Calculated properties

tetragonal Bi2HoO4Cl (P4/mmm) was studied in r2SCAN shifted to the HSE06 gap, where its refractive index at 589 nm (across c) equals 2.32 and its refractive index at 589 nm (along c) equals 2.25.
Within r²SCAN, rhombohedral cesium lanthanum oxide (CsLaO2) (R-3m) is found to have a volume of 21.2 Å³/atom.
Within HSE, triclinic GaSO4F (P-1) is found to have a computed least direct gap of 6.57 eV and a computed band gap with spin-orbit coupling of 6.57 eV.
Within SevenNet-l3i5 (machine-learned potential), orthorhombic hafnium molybdenum nitride (Hf2MoN) (Immm) is found to have a bulk modulus of 187 GPa.
monoclinic intermetallic Y8Mg2In (C2/m) was studied in r²SCAN, where its states at the Fermi level equals 0.84 per eV per atom.
Within r²SCAN, rhombohedral potassium lithium scandium chloride (KLi2ScCl6) (R3) is found to have a hole mass (in the ab plane) of 8.8 m_e and a hole mass (along c) of 12 m_e.
orthorhombic intermetallic BaAgZnIn2 (Imm2) was studied in r²SCAN, where its states at the Fermi level per eV per atom of its element (Ba 5d) equals 1.03, its states at the Fermi level per eV per atom of its element (Ag 4d) equals 0.052, its states at the Fermi level per eV per atom of its element (Zn 3d) equals 0.009, its states at the Fermi level per eV per atom of its element (In 5s) equals 0.052 and its states at the Fermi level per eV per atom of its element (In 5p) equals 0.62.
orthorhombic intermetallic VIr2Pd (Amm2) was studied in r²SCAN, where its mean Bader charge (V) equals 1.37 e, its mean Bader charge (Ir) equals -0.54 e and its mean Bader charge (Pd) equals -0.30 e.
Within r2SCAN+rVV10, Pmc2_1 AlInN2(010) [wurtzite (10-10)] grown on I4/mmm CaO2(001) is found to have a work of separation of 1.00 J/m², a shortest distance across of 2.36 Å and an interface dipole of 0.95 eV.
tetragonal yttrium platinum phosphide (YPt3P) (P4mm) was studied in r²SCAN, where its unscreened plasma energy of free electrons equals 4.11 eV, its least unscreened plasma energy over polarisations equals 3.99 eV, its lowest plasmon equals 15.49 eV, its plasmonic quality −ε1/ε2 at 633 nm equals 0.34, its sunlight absorbed by an opaque piece equals 41 % and its daylight through a 10 nm film equals 27 %.
monoclinic barium lanthanum thorium oxide (Ba2LaThO6) (P2_1/c) was studied in r²SCAN, where its net magnetic moment equals 0.10 μB/atom.
Within r²SCAN, a-Co62B22Zr16 (remark: a learned potential made the glass) is found to have a harmonic heat capacity (100 K) of 0.214 J/(g K), a harmonic heat capacity (150 K) of 0.297 J/(g K), a harmonic heat capacity (200 K) of 0.348 J/(g K), a harmonic heat capacity (250 K) of 0.380 J/(g K), a harmonic heat capacity (300 K) of 0.401 J/(g K) and a harmonic heat capacity (400 K) of 0.426 J/(g K).
Electrons in tetragonal TlS (I4/mcm) was studied in r2SCAN + SOC (remark: The undoped crystal's own electrons and holes change the coefficient by 10 μV/K or more up to 10¹⁸ per cm³ at 600 K and up to 10¹⁹ at 900 K, and the second set's often at heavier doping and lower temperature too. Those values hang on the gap, and on giving electrons and holes the same relaxation time. r2SCAN usually makes a gap too narrow. HSE06 gives these bands a gap of 1.04 eV), where its highest power factor over relaxation time (with a coefficient of at least 100 microvolt per K, 300 K) equals 9.8 ×10¹⁰ W/(m K² s) and its highest power factor over relaxation time (with a coefficient of at least 100 microvolt per K, 600 K) equals 32 ×10¹⁰ W/(m K² s).
Within HSE, a Rh(Si) center in melt-quenched amorphous Si42.86N57.14 (remark: this method failed its lab check in oxides; a learned potential made the glass) is found to have a standard deviation over sites of the transition level above valence band (+1/0) of 0.37 eV, a standard deviation over sites of the transition level above valence band (0/-1) of 0.41 eV, a standard deviation over sites of the transition level above valence band (-1/-2) of 0.71 eV, a standard deviation over sites of the transition level above valence band (-2/-3) of 0.94 eV and a standard deviation over sites of the transition level above valence band (0/-2) of 0.48 eV.
triclinic Bi2S6O21 (P-1) was studied in r2SCAN+rVV10, where its electron density of states mass equals 3.3 m_e, its effective density of conduction states at 300 K equals 1.5e+20 per cm³, its distance to the next conduction band equals 0.00 eV, its hole mass equals 31 m_e, its hole density of states mass equals 15 m_e and its effective density of valence states at 300 K equals 1.4e+21 per cm³.
Within r²SCAN, tetragonal lanthanum palladium platinum antimonide (La2PdPt4Sb3) (P-4m2) is found to have a states at the Fermi level of 0.45 per eV per atom.
tetragonal intermetallic VNi15Sn4 (P4/mmm) was studied in r²SCAN, where its width of hyperbolic range equals 0.00 eV and its mean interband ε2 from 800 to 2500 nm equals 67.
orthorhombic mercury vanadium oxide (Hg2V2O7) (Pnma) was studied in r²SCAN, where its elastic constant (C11) equals 162 GPa, its elastic constant (C12) equals 79.4 GPa, its elastic constant (C13) equals 90.8 GPa, its elastic constant (C22) equals 195 GPa, its elastic constant (C23) equals 74.4 GPa and its elastic constant (C33) equals 120 GPa.
Within r2SCAN+rVV10 with HSE06 band edges, a Se(i) center in monoclinic lanthanum bismuth selenide (LaBi3Se6) (P2_1/m) (remark: further charges may be stable) is found to have an emission width at 300 K (electron capture at charge -1) of 0.34 eV.
Within PBEsol+D3(BJ), trigonal Al6PAs5 (P3m1) is found to have a computed band gap of 1.55 eV.
Within r²SCAN, tetragonal intermetallic Mn2Al (I4/mmm) is found to have a net magnetic moment of 0.00 μB/atom.
Within r²SCAN, Sr2Au5Sn2 (C2/m) is found to have a plasma frequency of 3.45 eV, a rms Fermi velocity of 5.29 ×10⁵ m/s, a resistivity times mean free path of 23.7 ×10⁻¹⁶ Ω m², a lowest plasma frequency of 3.22 eV, a highest plasma frequency of 3.78 eV and a resistivity times mean free path along best axis of 20.2 ×10⁻¹⁶ Ω m².
Within r2SCAN+U, monoclinic manganese zirconium oxide (Mn2ZrO6) (C2/m) is found to have a bulk modulus of 196 GPa.
Rb2IF7 (C2/c) was studied in r²SCAN, where its r2SCAN gap without the coupling equals 4.04 eV.
Within GGA-PBEsol, hexagonal GaBr2I (P6_3/mmc) (-1.5% biaxial strain parallel to (11-20), zero out-of-plane strain) (remark: doubtful) is found to have a static dielectric constant of 13.7.
Within r²SCAN, Ta5W4 (P-3m1) is found to have a volume of 16.9 Å³/atom.
Within r2SCAN+rVV10, Im-3m Ta(111) grown on P6_3/mmc Sc2O2S(0001) (remark: this method failed a lab check: work of separation) is found to have a work of separation of 1.83 J/m².
Within r²SCAN, CaAl2SiO6 (Cc) (at 600 K) is found to have a frequency below which heat is carried in 100 nm grains (50%) of 107 cm-1 and a frequency below which heat is carried in 100 nm grains (90%) of 385 cm-1.
monoclinic ordered YAgSe1.5S0.5 (Cm) (pressurized to 2 GPa) was studied in GGA-PBEsol (remark: without LO-TO splitting), where its highest zone-center phonon frequency equals 287 cm-1.
Within r2SCAN+D3(BJ)-ATM, rhombohedral calcium bismuth titanium oxide (CaBi2TiO6) (R3) is found to have a hole mass (harmonic mean over directions) of 2.537 m_e.
trigonal tantalum vanadium iodide (TaVI6) (P-31m) was studied in r2SCAN+U+rVV10, where its magnetisation equals 0.081 T.
Within r²SCAN, tetragonal lanthanum gold gallium silicide (La2Au4GaSi3) (P-4m2) is found to have a bulk modulus of 112 GPa.